Compound, Space group, System, Theory, Remark, Result
Ca2 Cu9 Sr1, C2/m, "(100) face, 8.4-Å-thick slab", HISS, doubtful: it includes the strain energy of another functional's geometry, surface formation energy 0.8 J/m^2
Hf2PtSe6, R-3, -, r2SCAN+D3(BJ), -, electron effective mass m* 0.65 mₑ
Pr3 Tl1, Pm-3m, -, r2SCAN, -, interband part of Im ε(ω) at a photon energy of 0.5 eV 52; interband part of Im ε(ω) at a photon energy of 0.75 eV 40; interband part of Im ε(ω) at a photon energy of 1 eV 38; interband part of Im ε(ω) at a photon energy of 1.25 eV 35; interband part of Im ε(ω) at a photon energy of 1.5 eV 35; interband part of Im ε(ω) at a photon energy of 2 eV 23
P6 Sc1 Zr5, C2/m, -, r2SCAN, -, interband part of Im ε(ω) at a photon energy of 0.5 eV 42; interband part of Im ε(ω) at a photon energy of 0.75 eV 16; interband part of Im ε(ω) at a photon energy of 1 eV 11; interband part of Im ε(ω) at a photon energy of 1.25 eV 8.4; interband part of Im ε(ω) at a photon energy of 1.5 eV 6.7; interband part of Im ε(ω) at a photon energy of 2 eV 7.6
Hf2 Sc3, C2/c, -, r2SCAN, -, orbital-resolved DOS at E_F for Sc 3d (eV⁻¹ per Sc atom) 1.14; orbital-resolved DOS at E_F for Hf 5d (eV⁻¹ per Hf atom) 1.15
MnPdSb4, P2/m, spins up-up-down-down, HSEsol, -, magnetic moment 0.0 μB per atom
Bi3Sb3Se2Te7, P1, "neutral Bi interstitial, 30-atom cell, from the pure elements", PET-MAD-S 1.6+D3(BJ) (machine-learned potential), -, formation energy 1.3 eV
In1 Sc1 Se2, R-3m, -, r2SCAN+rVV10, without LO-TO splitting, highest phonon wavenumber at q = 0 (without LO–TO splitting) 275 cm⁻¹
As7Ge24Se40Te29 glass, -, -, r2SCAN+rVV10, a learned potential made the glass, volumetric mass density 4.716 g/cm^3; E-modulus 17.527 GPa; mean coordination number (MCN) 2.560; avg. bond length 2.497 Å; energy of formation ΔE_f -0.075 eV/atom
Ca6 Cr1 N5, P63/mcm, -, r2SCAN, -, in-plane (ab) electron effective mass 41 mₑ; effective electron mass in the c direction 1.6 mₑ
Ga6 S1 Se5, Cm, -, PET-OMat-S+D3(BJ) (machine-learned potential), -, volume per atom 24 Å³ per atom
ordered HgSe0.5S0.5, Cm, -, HSE06, -, calculated energy gap 0.2 eV
Bi2 Ca1 Zn1, P4/nmm, -, r2SCAN+rVV10, -, color coordinate L* 75; CIE 1976 a* coordinate -3; color parameter b* -11; C* 11
F4 Mg1 Mn1, P21/c, -, r2SCAN+U, -, magnetic moment 0.0 μB per atom
Ni1 Pt1 W1, P4/nmm, -, r2SCAN, -, volume per atom 14 Å³ per atom
CuHg2Se3, Imm2, -, r2SCAN, -, magnetic moment 0.0 μB per atom
CuIn, P63/mmc, -, HSE06, -, calculated energy gap 0.0 eV
Al1 Rh1 Ti1, P-62m, -, r2SCAN, -, optical absorption per unit volume of a small spherical particle in water between 400 and 700 nm 12 μm²/μm³; optical absorption per unit volume of a small spherical particle in water between 700 and 1350 nm 3.4 μm²/μm³
perovskite PrGaO3, -, for T = 300 K, r2SCAN, -, "κ_L ∥ a (within one 100 nm grain) 3.6 W/m-K; single-grain lattice thermal conductivity κ_l (b axis, 100 nm grain) 3.9 W/m-K; c-axis lattice thermal conductivity of a single 100 nm grain 4.1 W/m-K"
Ba1 Cu2 S2, I41/amd, -, r2SCAN, -, shear modulus of elasticity 12 GPa; E-modulus 34 GPa
Ge0.75Mg0.25Se, Immm, random solid solution, r2SCAN+rVV10, "The cell didn't keep the structure that is given, since the atoms of one kind of site moved 0.13 Å together, so its values are those of a distorted form; The semilocal gap was 0.16 eV narrower at other k-points than at the end members' valleys, so the gap is too wide by about that", mixing energy 50.3 meV per atom; regular-solution interaction parameter 0.537 eV per shared site; ρ_calc 5.22 g/cm^3; volume in excess of the Vegard's law prediction -2.7 %
Ag2 La1 Sb4 Y1, P4mm, -, r2SCAN+rVV10, -, DOS at E_F 0.21 per eV per atom
Cu1 Ni1 V2, P4/mmm, -, r2SCAN, -, position of the reflectivity dip 540 nm; R_min at the reflectivity dip 51 %
Ag1 La3 Ni1, C2/m, -, r2SCAN, -, nickel site moment 0.04 Bohr magnetons